Ba2SrO3 in Immm by BEEF-vdW → unit cell volume 247.1 Å³, number of formula units Z 2
Ti2Mn3Au in P63/mmc by MACE-MPA-0 (machine-learned potential) → unit cell volume 170.3 Å³, number of formula units Z 2
OsIrAlB2 in P4/nmm by DFT-r2SCAN → unit cell volume 110.4 Å³, number of formula units Z 2
PtAlO4 in P-42_1m by DFT-r2SCAN → unit cell volume 118.5 Å³, number of formula units Z 2, volume per atom 9.873 Å³
Ca2CrSbO6 in P2_1/m by r²SCAN+U → unit cell volume (20 atoms) 230.4 Å³
body-centered cubic Ru by DFT-r2SCAN → unit cell volume (2 atoms) 27.96 Å³
Cu3PS4 in P-43m by PET-OMAD-S (machine-learned potential) → unit cell volume (Z = 1) 134.1 Å³
BaSrSi2O6 in P21 by DFT-r2SCAN → unit cell volume 303.6 Å³, number of formula units Z 2
RbAgH3 in I4/mmm by PET-OMat-S (machine-learned potential) → unit cell volume (20 atoms) 327.2 Å³
Nb4N5 in I4/m by DFT-PBEsol → unit cell volume 198.3 Å³, number of formula units Z 2
MnRhNiPb in F-43m by PET-OMat-S (machine-learned potential) → unit cell volume 250.7 Å³, number of formula units Z 4
NiPtGe3 in P-3m1 by DFT-r2SCAN → unit cell volume 161.6 Å³, number of formula units Z 2
In3Ga3AlAs7 in R3m by PET-MAD-S 1.6 (machine-learned potential) → unit cell volume (hexagonal axes) 1060 Å³, number of atoms in the cell 42
Li4SiCS6 in C2 by PET-OMat-S+D3(BJ) (machine-learned potential) → unit cell volume 430.4 Å³, number of formula units Z 2
half-Heusler NaMgP by DFT-r2SCAN → unit cell volume 251.9 Å³, number of formula units Z 4
Tl2TiWO6 in R3m by DFT-HSE06 → unit cell volume (hexagonal axes) 407.1 Å³, number of formula units Z 3, volume per atom 13.57 Å³
Sc4MgSi2 in P31m by DFT-r2SCAN → unit cell volume 1345 Å³, number of formula units Z 9, volume per atom 21.35 Å³
CaY2O4 in Fd-3m by SevenNet-l3i5+D3(BJ) (machine-learned potential) → unit cell volume (56 atoms) 889.9 Å³
CsMg4P3 in P4/mmm by rSCAN → unit cell volume (Z = 1) 200.9 Å³, volume per atom 25.11 Å³
Ba7Ca8Zn(O2)16 in P1 by PBE0 → unit cell volume (48 atoms) 700.3 Å³, volume per atom 14.59 Å³
Rb3Ce2ZrS6 in C2/m by r²SCAN+rVV10 → unit cell volume (24 atoms) 662.6 Å³, volume per atom 27.61 Å³
Nb5C4 in I4/m by DFT-r2SCAN → unit cell volume 222.3 Å³, number of formula units Z 2, volume per atom 12.35 Å³
CaAg2SiSe4 in I222 by TM → unit cell volume 375.4 Å³, number of atoms in the cell 16, volume per atom 23.46 Å³
TiO in P-62m by DFT-r2SCAN → unit cell volume 61.54 Å³, number of atoms in the cell 6
PbRu2S6 in P-31m by DFT-r2SCAN → unit cell volume (9 atoms) 169.7 Å³
AuCu2In3 in P-3m1 by LAK → unit cell volume (Z = 2) 257.8 Å³
ordered Ba0.5Ca0.5AgZn in P-3m1 by DFT-PBEsol → unit cell volume 146.0 Å³, number of atoms in the cell 6
low quartz (SiO2) by DFT (LDA) → unit cell volume (Z = 3) 109.6 Å³, volume per atom 12.17 Å³
PbNi2O3 in Cmmm by SevenNet-0 (machine-learned potential) (remark: doubtful: it relaxed to a cell whose proportions differ from the given one's by over 8%) → unit cell volume (Z = 2) 171.9 Å³
ZnCCo3 in Pm-3m by DFT-PBEsol → unit cell volume 49.91 Å³, number of formula units Z 1, volume per atom 9.981 Å³
ZrPI in Pmmn by rev-vdW-DF2 → unit cell volume (Z = 2) 174.1 Å³
Na3Co(CO3)(PO4) in P2_1/m by r²SCAN+U → unit cell volume 299.5 Å³, number of formula units Z 2